Q: What does DFT-r2SCAN give for KInP2O7 [P21/c]?
A: The principal component of the electric field gradient at the potassium site is -1.36 ×10²¹ V/m², the K-site field-gradient asymmetry parameter is 0.57, the magnitude of the K quadrupole coupling constant is 1.98 MHz, the maximum potassium nuclear quadrupole resonance (NQR) frequency is 1.04 MHz, the principal component of the electric field gradient at the indium site is -3.04 ×10²¹ V/m² and the In-site field-gradient asymmetry parameter is 0.31.